DFT results

| compound | space group | case | functional | remark | result |
|---|---|---|---|---|---|
| InAs/In0.125Al0.875Sb on In0.125Al0.875Sb(110) | - | - | HSE06 + SOC | a layer has next to no gap | CBO (In0.125Al0.875Sb relative to InAs) 1.63 eV; VBO (InAs relative to In0.125Al0.875Sb) -0.176 eV; calculated band gap Eg of InAs 0.0360 eV; calculated band gap Eg of In0.125Al0.875Sb 1.49 eV |
| SeF | P1, No. 1 | - | r²SCAN+rVV10 | - | stiffness coefficient c24 -1.2 GPa; stiffness coefficient c25 2.2 GPa; stiffness coefficient c26 -0.3 GPa; stiffness coefficient c34 -3.5 GPa; stiffness coefficient c35 -1.2 GPa; stiffness coefficient c36 0.1 GPa |
| TaIrAl | Cmcm, No. 63 | (1 1 1) slab | r2SCAN | - | surface energy γ 2.35 J m-2 |
| Te0.86In0.14 glass | - | - | r²SCAN with HSE06's shift | a learned potential made the glass | refractive index (1550 nm) 4.741 |